First-principles data

VNbCl4F2 (C2/m) | r2SCAN+U | cell volume V: 351.2 Å³ | number of formula units Z: 2 | volume per atom: 21.95 Å³
LiBC (I4/mcm) | r2SCAN+rVV10 | unit cell volume: 211.7 Å³ | number of formula units Z: 8
RuYGe (Pnma) | r2SCAN | cell volume (12 atoms): 223.7 Å³
RhIrBa2As2F2 (P-4m2) | r2SCAN | unit-cell volume: 163.3 Å³ | number of formula units Z: 1
RuTeSe (Pmn2_1) | PET-OMat-S (machine-learned potential) | volume of the unit cell: 126.4 Å³ | number of atoms in the cell: 6 | volume per atom: 21.06 Å³
hexagonal YPdAl (P-62m) | PBEsol | cell volume: 174.1 Å³ | number of atoms in the cell: 9
TaBaS3 (P6_3/mmc) | PBE | unit-cell volume: 239.4 Å³ | number of formula units Z: 2
TaWGe (P4/nmm) | r2SCAN+SOC | cell volume V: 98.14 Å³ | number of atoms in the cell: 6
ZnAuPd3 (C2/c) | PBEsol | unit cell volume (Z = 4): 295.8 Å³
InRhSc4 (F-43m) | PBEsol | unit cell volume: 2021 Å³ | number of formula units Z: 16 | volume per atom: 21.05 Å³
H2O2 (P4_12_12) | r2SCAN+rVV10 | conventional cell volume: 116.3 Å³ | number of formula units Z: 4 | volume per atom: 7.270 Å³
LaH3 (Fm-3m) | r2SCAN | unit cell volume: 173.0 Å³ | number of atoms in the cell: 16
InAgAu4 (P2/m) | r2SCAN | unit cell volume (6 atoms): 108.4 Å³
ordered MgS0.5Te0.5 (I-42d) | PBEsol | cell volume V: 438.4 Å³ | number of atoms in the cell: 16 | volume per atom: 27.40 Å³
ZnNi(CN)4 (P42/mcm) | r2SCAN | unit cell volume: 355.2 Å³ | number of formula units Z: 2
Bi2Ca2Sr2O (I4/mmm) | HSE06 | unit cell volume (14 atoms): 402.5 Å³
Ga3Co (P4_2/mnm) | revPBE+D3 | unit cell volume: 241.9 Å³ | number of atoms in the cell: 16
ZrTlRbS3 (P2_1/m) | r2SCAN+rVV10 | cell volume V: 318.0 Å³ | number of formula units Z: 2
CaMg2S3 (Immm) | PBEsol | volume of the unit cell (Z = 2): 229.1 Å³
hcp Cd (P6_3/mmc) | vdW-DF-C09 | volume of the unit cell (2 atoms): 40.08 Å³
Sc2Ag2Sn (P4/mbm) | PBE | volume of the unit cell: 210.4 Å³ | number of formula units Z: 2
InV2O6 (C2/m) | HSE06 | conventional cell volume: 206.6 Å³ | number of atoms in the cell: 18 | volume per atom: 11.48 Å³
ordered YSc0.5Ga0.5N2 (R-3m) | PET-OMAD-S (machine-learned potential) | conventional cell volume (hexagonal axes, 24 atoms): 293.6 Å³
RuBiO4 (P2_1/c) | r2SCAN | unit cell volume: 302.6 Å³ | number of atoms in the cell: 24
BaS (Pm-3m) | PBE0 | unit-cell volume (Z = 1): 55.84 Å³
antiperovskite PtCr3N | HISS | conventional cell volume: 55.10 Å³ | number of formula units Z: 1
ordered In0.2Ga0.8P0.2As0.8 (R3m) | r2SCAN | unit-cell volume (hexagonal axes): 700.1 Å³ | number of atoms in the cell: 30
RuTi2La3O9 (P4/mmm) | PBEsol | unit cell volume: 180.3 Å³ | number of atoms in the cell: 15 | volume per atom: 12.02 Å³
Ni2PtPd (P4/mmm) | r2SCAN | unit cell volume: 52.02 Å³ | number of atoms in the cell: 4 | volume per atom: 13.01 Å³
pilsenite (Bi4Te3) | optB86b-vdW | cell volume (hexagonal axes): 726.0 Å³ | number of atoms in the cell: 21
dhcp Al | PBE | cell volume V: 66.16 Å³ | number of atoms in the cell: 4
PtIrGeSi (Pmn2_1) | PET-OMat-S (machine-learned potential) | volume of the conventional unit cell: 124.9 Å³ | number of formula units Z: 2